Calculated properties

According to r2SCAN+D3(BJ), SmOBr in P4/nmm has a unit cell volume of 120.8 Å³ and a number of atoms in the cell of 6.

According to r2SCAN, Cu2Ag3 in I4/mmm has a cell volume (10 atoms) of 149.5 Å³.